Simulation summary

Within DFT-r2SCAN, v<sub>Ga</sub>[0] (site 3 of 6) in Ga<sub>6</sub>P<sub>3</sub>As<sub>2</sub>Sb in No. 6 (24-atom supercell) is found to have a mean outward relaxation of the nearest neighbours around the defect of -0.353 angstrom and a displacement d<sub>max</sub> of the most displaced host atom of 0.863 angstrom.
MgCu₂SiTe₂S₂ in C2 was studied in DFT-r2SCAN, where its incompressibility equals 64 GPa.
RbInBiH in No. 160 was studied in r²SCAN+rVV10, where its valence-band separation E<sub>v1</sub> − E<sub>v2</sub> equals 0.00 eV.
Within DFT-r2SCAN, TaNb<sub>4</sub>B<sub>6</sub> in No. 65 is found to have a nearest-neighbour spacing d(B–B) of 1.80 angstrom, a d<sub>NN</sub>(Nb–B) of 2.37 angstrom and a d<sub>NN</sub>(Ta–B) of 2.45 angstrom.
Within r²SCAN+rVV10, Cs<sub>6</sub>HoS<sub>4</sub> in No. 186 (remark: 4f levels left out) is found to have a volumetric mass density of 4.06 g/cc.
Within DFT-r2SCAN, Sr<sub>2</sub>Cu<sub>2</sub>S<sub>3</sub> in No. 12 is found to have a Cu 3d orbital occupancy per atom of 9.8, an occupied Cu 3d band centre relative to the VBM of -2.01 eV, a S 3p orbital occupancy per atom of 5.3 and an occupied S 3p band centre relative to the VBM of -3.27 eV.
amorphous Si<sub>30.2</sub>Y<sub>10.6</sub>O<sub>24.9</sub>N<sub>34.3</sub> was studied in r²SCAN+rVV10 (remark: a learned potential made the glass), where its mean Born effective charge (BEC) on nitrogen atoms equals -2.43 e, its mean Born effective charge (BEC) on oxygen atoms equals -2.09 e, its mean Born effective charge (BEC) on silicon atoms equals 3.19 e and its mean Born effective charge (BEC) on yttrium atoms equals 3.67 e.
Within r²SCAN with HSE06 band edges, Ca<sub>Mg</sub> in Ca<sub>3</sub>MgO<sub>4</sub> in No. 65 (defect formation energy minimized over growth conditions) (remark: Its formation energy is below zero at every Fermi level, so either the crystal takes up this defect in bulk, or a competing phase that would limit it isn't listed) is found to have a formation energy for E<sub>F</sub> in the middle of the band gap of -0.48 eV.
Within r²SCAN+rVV10 with HSE06 band edges, a film of Fm-3m PrN(100) on Ia-3 Lu<sub>2</sub>O<sub>3</sub>(100) (remark: 4f levels left out) is found to have a valence band offset E<sub>v</sub>(PrN) − E<sub>v</sub>(Lu<sub>2</sub>O<sub>3</sub>) of 2.59 eV and a conduction band offset E<sub>c</sub>(PrN) − E<sub>c</sub>(Lu<sub>2</sub>O<sub>3</sub>) of -2.71 eV.
Within DFT-r2SCAN, Y<sub>2</sub>Co<sub>2</sub>Si<sub>2</sub>C in No. 12 is found to have an electric field gradient (EFG) V<sub>zz</sub> at silicon nuclei of 3.50 ×10²¹ V/m², a Si quadrupolar asymmetry parameter η<sub>Q</sub> of 0.15, an electric field gradient (EFG) V<sub>zz</sub> at carbon nuclei of -2.86 ×10²¹ V/m² and a C quadrupolar asymmetry parameter η<sub>Q</sub> of 0.54.
Within DFT-r2SCAN, Mn<sub>6</sub>RuSn in No. 225 is found to have an atomic volume of 15.2 Å³ per atom.
Within r²SCAN+U, Tl<sub>3</sub>Fe<sub>2</sub>PaO<sub>6</sub> in No. 164 is found to have an energy separation to the next valence band of the same spin of 0.00 eV.
LaSbS<sub>2</sub>Br<sub>2</sub> in No. 14 was studied in vdW-DF-cx, where its length of lattice vector a equals 8.746 angstrom, its b lattice parameter equals 9.143 angstrom, its lattice parameter c equals 16.926 angstrom and its beta equals 104.57 degrees.
Within DFT-r2SCAN, the V<sub>2</sub>S<sub>3</sub>(11-1) surface in No. 2 (top layer 3 S, then 4 V) is found to have a surface formation energy of 0.62 J m-2.
AgInSn<sub>2</sub>Se<sub>2</sub>S<sub>4</sub> in No. 141 was studied in DFT-r2SCAN, where its formation energy from the elements equals -0.52 eV per atom.
Within r²SCAN+SOC, the BaZrPd<sub>2</sub>Sb<sub>2</sub>(11-20) surface in No. 164 (9.1-Å-thick slab) (remark: doubtful: it includes the strain energy of another functional's geometry) is found to have a surface formation energy of 0.84 J m-2.
Within DFT-PBEsol, Nb<sub>3</sub>W<sub>6</sub>Ta<sub>2</sub>Mo in No. 71 (under 3 GPa) is found to have a density of states within about 0.4 eV of the Fermi energy of 0.556 states/eV per atom.
AgIrO4 in P-1 was studied in DFT-r2SCAN, where its density of states at the Fermi energy including spin-orbit interaction equals 0.29 per eV per atom.
KNiRhF<sub>6</sub> in No. 74 was studied in r²SCAN+U, where its formation energy from the elements equals -2.28 eV per atom.
Sr<sub>2</sub>PaNpO<sub>6</sub> in No. 14 was studied in r²SCAN+U, where its Pa local moment equals 0.05 μ_B and its Np local moment equals 3.39 μ_B.
A neutral Si vacancy in RbLaSiS4 in Pnma (Si-rich) was studied in r²SCAN+rVV10, where its Δμ<sub>tot</sub> equals 0.0 μ_B.
Within AM05, rocksalt TaC in No. 225 (-1.5% (110) biaxial strain) is found to have a lowest optical-branch frequency at the BZ center (negative for an imaginary mode) of 571.9 cm-1.
SrIr<sub>2</sub>P<sub>2</sub> in No. 154 was studied in DFT-HSE06, where its theoretical minimum direct energy gap equals 0.62 eV, its theoretical band-gap energy (incl. SOC) equals 0.51 eV and its theoretical SOC-corrected minimum direct gap equals 0.52 eV.
Within r²SCAN+SOC, CB electrons in ordered In<sub>0.75</sub>Ga<sub>0.25</sub>P in No. 215 is found to have a maximum power factor per unit relaxation time (PF/τ) for Seebeck magnitudes ≥ 100 μV/K at room temperature of 1.2 ×10¹⁰ W/(m K² s), a maximum power factor per unit relaxation time (PF/τ) for Seebeck magnitudes ≥ 100 μV/K at 600 K of 6.6 ×10¹⁰ W/(m K² s) and a maximum power factor per unit relaxation time (PF/τ) for Seebeck magnitudes ≥ 100 μV/K at 900 K of 19 ×10¹⁰ W/(m K² s).